Calculated properties

| Crystal | Symmetry | Case | Theory | Remark | Result |
|---|---|---|---|---|---|
| monoclinic MoNb2O6 | C2/m | - | r2SCAN+U | - | EFG Vzz (Nb) 7.67 ×10²¹ V/m²; Nb-site field-gradient asymmetry parameter 0.62; Nb quadrupolar coupling constant CQ (absolute value) 59.3 MHz; Nb NQR frequency ν_NQR (highest line) 9.57 MHz; EFG Vzz (Mo) 5.14 ×10²¹ V/m²; Mo-site field-gradient asymmetry parameter 0.73 |
| triclinic C30H26Cu3N4O10 | P-1 | - | r2SCAN+rVV10 | - | stiffness coefficient c24 1.1 GPa; stiffness coefficient c25 -1.7 GPa; stiffness coefficient c26 -0.3 GPa; stiffness coefficient c34 -2.1 GPa; stiffness coefficient c35 -0.1 GPa; stiffness coefficient c36 -1.6 GPa |
| BaZnCl4 | Pbcn | (101) surface | r2SCAN+rVV10 | - | surface ionization potential (IP) 7.57 eV |
| monoclinic AgCa6In5 | P2/m | - | DFT (r2SCAN) | - | Ag 4d orbital occupancy per atom 9.9; EF-referenced center of mass of the occupied Ag 4d partial DOS -4.72 eV; In 5s orbital occupancy per atom 1.6; EF-referenced center of mass of the occupied In 5s partial DOS -5.28 eV; In 5p orbital occupancy per atom 2.8; EF-referenced center of mass of the occupied In 5p partial DOS -1.54 eV |
| tetragonal CuLuOTe | P4/nmm | - | HISS | - | lowest optical phonon frequency at Γ (imaginary shown as negative) 43.50 cm-1 |
| monoclinic IrS4 | P21/c | - | r2SCAN+rVV10 | - | bulk resistivity times mean free path along the axis where the product is largest 76.4 ×10⁻¹⁶ Ω m² |
| tetragonal Co4Sc3Ti | P4/mmm | - | DFT (r2SCAN) | - | average Sc Bader charge 1.43 e; average Ti Bader charge 1.30 e; average Co Bader charge -1.40 e |
| PbNb8O21 | P2/c | - | DFT (r2SCAN) | - | compression modulus 116 GPa |
| tetragonal CuMgSi | P4/nmm | - | AM05 | - | DOS near EF (about ±0.2 eV) 0.276 states/eV per atom |
| BeZnTe2 | P3m1 | neutral Te interstitial, 36-atom cell, from the pure elements | DFT (LDA) | doubtful: it includes the strain energy of another functional's geometry | energy of formation 2.10 eV |
| orthorhombic Al10CeFe2 | Cmcm | (111) slab, terminated by half a plane of Fe, with Al beneath | DFT (r2SCAN) | - | change in distance of the outermost Fe atoms from the slab midplane on relaxation -0.16 Å |
| Li4PdIrO6 | C2 | - | DFT (r2SCAN) | - | Ir magnetic moment 0.47 μB |
| Fm-3m Pt(100) on I41md NbAs(001), fit 2 | - | - | r2SCAN+rVV10 | - | shortest film–substrate distance 2.48 Å |
| tetragonal CrCuIn2Rh4 | P4/mmm | - | r2SCAN + spin-orbit coupling | - | Rh orbital moment for magnetization along the a axis 0.005 μB; Rh orbital magnetic moment (spin quantization axis along c) 0.007 μB |
| La2YAu3 | Cmmm | - | DFT (r2SCAN) | - | bare Drude plasma energy 4.52 eV; lowest unscreened intraband plasma energy over electric-field directions 4.02 eV; energy of the lowest plasmon mode 11.85 eV; negative of the ratio of the real to the imaginary part of the permittivity at 633 nm 0.37; absorptance averaged over the solar spectrum in the opaque limit 38 %; visible light transmittance of a 10 nm film 34 % |
| BaAgScS3 | Pnma | Ag vacancy | r2SCAN with HSE06 band edges | further charges may be stable | no. of unpaired electrons for defect charge 0 1; no. of unpaired electrons for defect charge -1 0.00 |
| trigonal Ag2In2LaMg | P-3m1 | - | DFT (r2SCAN) | - | La 5d orbital occupancy per atom 2.2; EF-referenced center of mass of the occupied La 5d partial DOS -1.68 eV; La 4f orbital occupancy per atom 0.1; EF-referenced center of mass of the occupied La 4f partial DOS -1.22 eV; Ag 4d orbital occupancy per atom 9.8; EF-referenced center of mass of the occupied Ag 4d partial DOS -5.12 eV |
| Zr3S2Se2Te2 | P3m1 | - | r2SCAN+D3(BJ) | doubtful | lattice constant c 18.90 Å |
| trigonal AsO6PtY | P312 | - | DFT (r2SCAN) | - | D_calc 7.08 g cm⁻³; energy relative to competing phases 52 meV per atom; atomisation energy per atom 5.21 eV/atom |
| rhombohedral CrF6Rb | R-3 | - | MACE-MPA-0 (machine-learned potential) | doubtful | lowest optical phonon frequency at Γ (imaginary shown as negative) 24.81 cm-1 |
| monoclinic Ga4In5 | C2/m | - | DFT (r2SCAN) | - | stiffness coefficient c46 -1.7 GPa |
| orthorhombic AlCeCu4 | Cmmm | - | DFT-PBEsol | - | net magnetization 0.10 Bohr magnetons per atom |
| KAuSe | Cmcm | - | r2SCAN+rVV10 | - | valence-band separation Ev1 − Ev2 0.78 eV |
| orthorhombic Ba4BiO8Sb | Cmmm | - | DFT (r2SCAN) | - | hole effective mass along the c axis 0.72 m_0; mh* (∥ a) 0.86 m_0; hole effective mass along the b axis 19 m_0 |